Simulation summary

According to r²SCAN, GdBi2O4Cl in P4/mmm, No. 123 (remark: without LO-TO splitting) has a highest optical phonon frequency at Γ of 540 cm⁻¹.
According to r2SCAN+U, Ca2NbWO6 in P21/c, No. 14 (remark: without LO-TO splitting) has a highest optical phonon frequency at Γ of 752 cm⁻¹.
At the GGA-PBEsol level, Ge4S2SeTe in Cm, No. 8 (remark: without LO-TO splitting) shows a highest optical phonon frequency at Γ of 256 cm⁻¹.
According to HISS, TaNiSi in F-43m (+2% biaxial strain in the (001) plane, other dimensions held) (remark: without LO-TO splitting) has a highest optical phonon frequency at Γ of 310 cm⁻¹.
At the GGA-PBEsol level, Li2SiS3 in Cmc21 (at 4 GPa) (remark: without LO-TO splitting) shows a highest optical phonon frequency at Γ of 607 cm⁻¹.
According to GGA-PBEsol, Sn5SSe3Te in R3m, No. 160 (uniaxial [0001] strain of +0.75%) (remark: without LO-TO splitting) has a highest optical phonon frequency at Γ of 198 cm⁻¹.
At the r²SCAN level, Na2B2S5 in Pnma (remark: without LO-TO splitting) shows a highest optical phonon frequency at Γ of 982 cm⁻¹.
At the r2SCAN+rVV10 level, Ba5Bi3 in P63/mcm, No. 193 (remark: without LO-TO splitting) shows a highest optical phonon frequency at Γ of 112 cm⁻¹.
At the r2SCAN+rVV10 level, C3H4AgN3 in Pna21, No. 33 (remark: without LO-TO splitting) shows a highest optical phonon frequency at Γ of 3262 cm⁻¹.
At the r2SCAN+U level, SnV3O9 in Cc (remark: without LO-TO splitting) shows a highest optical phonon frequency at Γ of 1008 cm⁻¹.
According to HISS, MgTeO4 in I-4, No. 82 (remark: without LO-TO splitting) has a highest optical phonon frequency at Γ of 954 cm⁻¹.
At the SevenNet-0 (machine-learned potential) level, WMoSn in I4/mmm, No. 139 (pressure: 1.5 GPa) (remark: doubtful: it relaxed to a cell whose proportions differ from the given one's by over 8%; without LO-TO splitting) shows a highest optical phonon frequency at Γ of 176 cm⁻¹.
At the GGA-PBEsol level, Ag5In in P-62m (remark: without LO-TO splitting) shows a highest optical phonon frequency at Γ of 170 cm⁻¹.
According to HSE, SrYScTe4 in P2/m, No. 10 (+2.4% isotropic strain within the (001) plane) (remark: without LO-TO splitting) has a highest optical phonon frequency at Γ of 219 cm⁻¹.
According to SG4, BaCaSe2 in P63/mmc, No. 194 (remark: without LO-TO splitting) has a highest optical phonon frequency at Γ of 241 cm⁻¹.
According to GGA-PBEsol, Ba2ZnTe2F2 in P-4m2 (remark: without LO-TO splitting) has a highest optical phonon frequency at Γ of 255 cm⁻¹.